Formula	Space group	Theory	Result
Er3Ni7Be2	R-3m	r²SCAN	unit cell volume (hexagonal axes) 477.0 Å³; number of atoms in the cell 36; volume per atom 13.25 Å³
LaGaTe2	P2_1/m	r²SCAN+rVV10	cell volume 234.9 Å³; number of atoms in the cell 8; volume per atom 29.36 Å³
Sr2Sc2O5	C2/m	GGA-PBEsol	cell volume V 247.5 Å³; number of formula units Z 2; volume per atom 13.75 Å³
SnSi2GeO8	P1	rigid-ion Morse (force field)	unit cell volume 199.9 Å³; number of formula units Z 1; volume per atom 16.66 Å³
InGeAsS	P3m1	r²SCAN+D3(BJ)	unit-cell volume (Z = 1) 100.8 Å³
Mg2ZnCdO4	I-4	TPSSh	cell volume V (16 atoms) 207.4 Å³; volume per atom 12.96 Å³
B2 TiRu	-	TPSS	cell volume V 28.70 Å³; number of formula units Z 1
TaMo3C4	Pm-3m	GGA-PBEsol	volume of the unit cell 82.77 Å³; number of formula units Z 1